{"formula": "Ag6Au5Sb", "sg": "C2/m", "xc": "r²SCAN", "density of states at the Fermi level with spin-orbit coupling [per eV per atom]": 0.30}
{"formula": "rhombohedral Np3PaRb4Te8", "sg": "R-3m", "xc": "r2SCAN+rVV10", "density of states at the Fermi level with spin-orbit coupling [per eV per atom]": 0.38}
{"formula": "orthorhombic Al3IrSc4", "sg": "Pmmm", "xc": "r²SCAN", "density of states at the Fermi level with spin-orbit coupling [per eV per atom]": 0.28, "E_coh with spin-orbit coupling [eV atom⁻¹]": 4.79}
{"formula": "tetragonal InMn2Hf3", "sg": "P4/mmm", "xc": "r²SCAN", "density of states at the Fermi level with spin-orbit coupling [per eV per atom]": 0.33}
{"formula": "rhombohedral Hf2S3", "sg": "R-3", "xc": "r²SCAN", "density of states at the Fermi level with spin-orbit coupling [per eV per atom]": 0.34, "E_coh with spin-orbit coupling [eV atom⁻¹]": 5.89}
{"formula": "monoclinic TaTiTe4", "sg": "C2/m", "xc": "r2SCAN+rVV10", "density of states at the Fermi level with spin-orbit coupling [per eV per atom]": 0.55}
{"formula": "tetragonal SnAu2CaGe", "sg": "P4/nmm", "xc": "r²SCAN", "density of states at the Fermi level with spin-orbit coupling [per eV per atom]": 0.35}
{"formula": "Ag5Au5Al2", "sg": "C2/m", "xc": "r²SCAN", "density of states at the Fermi level with spin-orbit coupling [per eV per atom]": 0.27}
{"formula": "tetragonal PuSbTe", "sg": "P4/nmm", "xc": "r2SCAN+rVV10", "density of states at the Fermi level with spin-orbit coupling [per eV per atom]": 0.15}
{"formula": "Hf2PdSb3", "sg": "P-4m2", "xc": "r²SCAN", "density of states at the Fermi level with spin-orbit coupling [per eV per atom]": 0.42}
{"formula": "tetragonal Bi2InMg2", "sg": "P4/mbm", "xc": "r2SCAN+rVV10", "density of states at the Fermi level with spin-orbit coupling [per eV per atom]": 0.38}
{"formula": "Sr2Ag3Sn5", "sg": "Ibam", "xc": "r²SCAN", "density of states at the Fermi level with spin-orbit coupling [per eV per atom]": 0.22}